Simulation summary

When the (0001) surface of TlCrTe2 in P-3m1 (ending in half a plane of Tl over Te) is calculated with r2SCAN+rVV10, the atom-projected moment m of the Cr atoms closest to the surface is 3.24 Bohr magnetons.
We ran r2SCAN+U on a (011̄2) slab of manganese platinum fluoride (MnPtF₆) in R3̄ (F termination above 2 F) and found that its atom-projected moment m of the Mn atoms closest to the surface is 4.15 Bohr magnetons.
When a (010) slab of intermetallic EuPdTl₂ in Cmcm (Eu termination above 2 Tl) is calculated with r2SCAN, the atom-projected moment m of the Eu atoms closest to the surface is 6.89 Bohr magnetons.
When the (100) surface of V2Se in C2/m (ending in Se over V) is calculated with r2SCAN, the atom-projected moment m of the V atoms closest to the surface is 1.58 Bohr magnetons.
When a (100) slab of CaCo₃(P₂O₇)₂ in P2₁/c (O (out of PO) termination above half a layer of Ca, P (out of PO) and O) is calculated with r2SCAN+U, the atom-projected moment m of the Co atoms closest to the surface is 2.56 Bohr magnetons.
When a (001) slab of ThCr2Si2-type CeIr₂Si₂ (half a layer of Ce termination above Si) is calculated with r2SCAN, the atom-projected moment m of the Ce atoms closest to the surface is 0.99 Bohr magnetons.
We ran r2SCAN on a (100) slab of half-Heusler YbPtSb (half a layer of Pt termination above YbSb) and found that its atom-projected moment m of the Yb atoms closest to the surface is 0.38 Bohr magnetons.
We ran r2SCAN+rVV10 on the (100) surface of C3H6MnN4O4 in Pca21 (ending in half a plane of H over O) and found that its atom-projected moment m of the Mn atoms closest to the surface is 3.95 Bohr magnetons.
We ran r2SCAN on a (001) slab of lutetium cobalt germanide (LuCo₂Ge₂) in I4/mmm (half a layer of Lu termination above Ge) and found that its atom-projected moment m of the Co atoms closest to the surface is 0.72 Bohr magnetons.
When a (010) slab of manganese iron germanide (MnFeGe) in Pmmn (MnFeGe termination above MnFeGe) is calculated with r2SCAN, the atom-projected moment m of the Mn atoms closest to the surface is 3.89 Bohr magnetons and the atom-projected moment m of the Fe atoms closest to the surface is 2.81 Bohr magnetons.
When a (010) slab of intermetallic VRh in Cmmm (Rh termination above 2 V) is calculated with r2SCAN, the atom-projected moment m of the V atoms closest to the surface is 1.17 Bohr magnetons.
We ran r2SCAN+rVV10 on the (101) surface of Cu(SCN)2 in P-1 (ending in Cu(SCN)2 over Cu(SCN)2) and found that its atom-projected moment m of the Cu atoms closest to the surface is 0.47 Bohr magnetons.
When a (101) slab of intermetallic MnAl₃ in I4/mmm (half a layer of Al termination above Al and Mn) is calculated with r2SCAN, the atom-projected moment m of the Mn atoms closest to the surface is 3.17 Bohr magnetons.
When a (100) slab of Cu₅O₄(PO₄)₂ in P1̄ (O (out of 3 O) termination above O, half a layer of P, 2 O (out of 3 O) and O) is calculated with r2SCAN, the atom-projected moment m of the Cu atoms closest to the surface is 0.01 Bohr magnetons.
We ran r2SCAN on a (001) slab of calcium cobalt arsenide (CaCo₂As₂) in I4/mmm (half a layer of Ca termination above As) and found that its atom-projected moment m of the Co atoms closest to the surface is 0.84 Bohr magnetons.
We ran r2SCAN on a (101) slab of EuCuTeF in P4/nmm (Te termination above CuF) and found that its atom-projected moment m of the Eu atoms closest to the surface is 6.78 Bohr magnetons.